With r2SCAN, we obtain for Ce3Rh2Si2 in Pbcm a hull distance of 0.0 meV per atom, a cohesive energy of 5.50 eV/atom, a density of states at the Fermi energy of 1.03 per eV per atom, a γ_band of 16.94 mJ/(mol K²) and a density ρ of 7.64 g/cm^3.
Calculations on Fe4PdPt5 in P4/mmm with r2SCAN yield a hull distance of 3 meV per atom, a cohesive energy of 5.42 eV/atom, a density of states at the Fermi energy of 0.63 per eV per atom, a γ_band of 14.9 mJ/(mol K²), a density ρ of 15.31 g/cm^3 and a DFT+SOC formation energy of -0.292 eV/atom.
Calculations on Ru₆Ag₄O₁₉ in I23, #197 with r2SCAN yield a hull distance of 93 meV per atom, a cohesive energy of 4.28 eV/atom, a density of states at the Fermi energy of 0.44 per eV per atom, a γ_band of 30.2 mJ/(mol K²) and a density ρ of 6.01 g/cm^3.
With r2SCAN, we obtain for α-PbO2 in Pbcn a hull distance of 0.0 meV per atom, a cohesive energy of 3.80 eV/atom, a density of states at the Fermi energy of 0.02 per eV per atom, a γ_band of 0.18 mJ/(mol K²), a density ρ of 9.66 g/cm^3 and a DFT+SOC formation energy of -0.876 eV/atom. Measurements on it find a density of 9.8 g/cm³ (α, columbite, X-ray density) and a formation enthalpy of -0.9183 eV/atom (α, 298 K). Measurements on PbO2 (rutile, P42/mnm) find a cohesive energy of 232.3 kcal/mol.
With r2SCAN, we obtain for Co₂Zn₁₁:Pd (2 Pd_Co per 4 Co sites) a relative formation volume of -3.74 %, a formation enthalpy of -0.1706 eV/atom and an energy with respect to the most stable combination of other phases of -0.0323 eV/atom.
Calculations on Au₂BaGe₂ in I4/mmm, #139 with r2SCAN yield a hull distance of 14 meV per atom, a cohesive energy of 3.85 eV/atom, a density of states at the Fermi energy of 0.35 per eV per atom, a γ_band of 4.15 mJ/(mol K²), a density ρ of 9.83 g/cm^3 and a DFT+SOC formation energy of -0.524 eV/atom.
With r2SCAN, we obtain for PdNb₃ in Pm-3n, #223 an average linear CTE at 300 K of 6.646 ×10⁻⁶ K⁻¹, a macroscopic Grüneisen parameter at 300 K of 1.664, a C_p(300 K) of 99.32 J/(mol K) and an entropy at 298.15 K of 143.36 J/(mol K).
With r2SCAN, we obtain for Sn₄Ag₃RhSr₂ in P-4m2, #115 a hull distance of 75 meV per atom, a cohesive energy of 3.47 eV/atom, a density of states at the Fermi energy of 0.48 per eV per atom, a γ_band of 11.3 mJ/(mol K²), a density ρ of 7.23 g/cm^3 and a DFT+SOC formation energy of -0.405 eV/atom.